Compound, Symmetry, Case, Method, Harmonic heat capacity at 298 K by r2SCAN [J/(mol K)], measured
hexagonal SrAg5, P6/mmm, -, "r²SCAN, harmonic, at constant volume", 146.4, -
orthorhombic La3ZnSi2, Cmcm, element: Zn, "r²SCAN+rVV10, harmonic, at constant volume", 142.2, -
rhombohedral Ca3MoO6, R-3, -, "r²SCAN, harmonic, at constant volume", 195, -
orthorhombic Hf2ZnN, Cmcm, element: Zn, "r²SCAN, harmonic, at constant volume", 87.2, -
tetragonal ordered BeTe0.5Se0.5, I-42d, -, "r²SCAN, harmonic, at constant volume", 40.6, -
rhombohedral La2Ni3Rh, R-3m, -, "r²SCAN, harmonic, at constant volume", 144.6, -
monoclinic VB3, C2/m, -, "r²SCAN, harmonic, at constant volume", 56.4, -
orthorhombic Ba2Ta2O7, Cmcm, -, "r²SCAN, harmonic, at constant volume", 219, -
Li5Al4, P-3m1, -, "r²SCAN, harmonic, at constant volume", 192.6, -
hexagonal Sr(OH)Cl, P63mc, -, "r²SCAN+rVV10, harmonic, at constant volume", 77.2, -
tetragonal Ni2B, I4/mcm, -, "r²SCAN, harmonic, at constant volume", 61.5, heat capacity 63.6 J/(mol K) (298 K)
cubic FePd7Be8, Pm-3m, -, "r²SCAN, harmonic, at constant volume", 331, -